Computed values

C4O2Se4 (P21/c), at 1.5 GPa / DD-RSH-CAM+SOC / calculated band gap 4.12 eV
double perovskite Ca₂MgWO₆, (111) slab / r²SCAN / surface energy 1.28 J/m2
YAu₄Zn (C2/m, no. 12) / r²SCAN / permittivity at 633 nm (ε1) -12 / permittivity at 633 nm (ε2) 13
SrAg₂S₂ (I4₁/amd, no. 141), uniaxial [110] strain of +2%, laterally clamped / GGA-PBEsol (remark: without LO-TO splitting) / highest zone-center phonon 347 cm-1
SrTiPd₂Al (I4̄m2, no. 119) / HSE / lowest optical phonon at the zone centre (negative if imaginary) 102.0 cm⁻¹
SnCoGe (F4̄3m, no. 216), (110) slab, 6.2 Å thick film / DFT-LDA (remark: doubtful: it includes the strain energy of another functional's geometry) / surface energy 1.22 J/m2
ZnCr2O4 (Fd-3m) / revTPSS / calculated band gap 1.96 eV
double perovskite Ba₂LuTaO₆ / r²SCAN (remark: has imaginary modes) / highest phonon frequency 825 cm-1
γ-Y₂Si₂O₇ (P2₁/c, no. 14) / r²SCAN / shear modulus 66.2 GPa / Young's modulus 172 GPa / Poisson ratio 0.30 / density 4.05 g/cm³ / hydrostatic bulk modulus 142 GPa / universal anisotropy index 1.1 [experiment: shear modulus = 61 GPa (γ, ceramic), Young's modulus = 155 GPa (γ, ceramic), Poisson's ratio = 0.27 (γ, ceramic), density = 4.04 g/cm³ (γ, theoretical density), bulk modulus = 112 GPa (γ, ceramic)]
Ca₄Au₂AsP (P2/m, no. 10) / PET-MAD-S 1.6+D3(BJ) (machine-learned potential) / bulk modulus 39 GPa
FeI₂ (C2/m, no. 12), T/K = 300 / r2SCAN+U+rVV10 / lattice thermal conductivity within one 100 nm grain (a) 2.1 W/(m K) / lattice thermal conductivity within one 100 nm grain (b) 1.9 W/(m K) / lattice thermal conductivity within one 100 nm grain (c) 0.38 W/(m K)
orthorhombic Tb₂TiO₅ / HSE / electronic permittivity 3.88 / refractive index 1.97 / birefringence 0.020 / reflectance below the gap 0.107 / electronic polarisability 12.7 Å³ per formula unit